Calculated properties

Crystal  Symmetry  Theory  Total spin moment [μB/formula unit]
TlBa2SbO6  Fm-3m  GGA-PBE  0.00